Al2 N4 Sn1 Zn1 (I-42m, no. 121) | HISS | computed HISS band gap: 3.71 eV | offset of the lowest direct gap above the band gap calculated with HISS: 0.00 eV